Computed values

1. Pd2GeSi in Pmn21: PET-OMat-S (machine-learned potential) volume of the unit cell 126.7 Å³, number of formula units Z 2
2. In₂AlAs₃ in P3m1: RPBE volume of the unit cell 172.2 Å³, number of atoms in the cell 6
3. SrPbSe₂ in R3̄m: PBEsol volume of the unit cell (hexagonal axes) 352.1 Å³, number of atoms in the cell 12
4. Sc₃AlGaN₅ in Cm: PBEsol volume of the unit cell 206.7 Å³, number of formula units Z 2
5. Fe₄O₃F₅ in Cmcm: PBEsol (remark: not the ground state) volume of the unit cell (Z = 4) 524.9 Å³
6. CaN₆ in Fddd: r2SCAN+D3(BJ) volume of the unit cell 726.9 Å³, number of atoms in the cell 56
7. Ta₃HfC₄ in Pmmm: PBEsol volume of the unit cell (8 atoms) 89.70 Å³
8. Ge₂AsS₂ in R3m: PBE volume of the unit cell (hexagonal axes, Z = 6) 654.3 Å³
9. Li₂(BF₄)(BH₄) in I4̄2d: r2SCAN volume of the unit cell 536.6 Å³, number of atoms in the cell 48
10. NaLiClI in P4/mmm: PBE volume of the unit cell (4 atoms) 104.2 Å³
11. Al₄CO₄ in Cmc2₁: r2SCAN+D4 volume of the unit cell 441.5 Å³, number of atoms in the cell 36
12. TaNbN in P4/nmm: r2SCAN volume of the unit cell (Z = 2) 78.71 Å³, volume per atom 13.12 Å³
13. fcc Cu: MEAM (force field) volume of the unit cell 47.18 Å³, number of atoms in the cell 4
14. Sc₄PtAu₂Ga in R3̄m: PBEsol volume of the unit cell (hexagonal axes, 24 atoms) 441.4 Å³, volume per atom 18.39 Å³
15. Ga₃AlPAs₃ in Pmm2: optB86b-vdW volume of the unit cell 180.4 Å³, number of formula units Z 1
16. Ho₂O₃ in R3̄c: r2SCAN volume of the unit cell (hexagonal axes) 427.2 Å³, number of formula units Z 6